DFT results

PbCmV2O8 [I-4m2]
functional: DFT (r2SCAN)
DFT+SOC formation energy: -2.489 eV atom⁻¹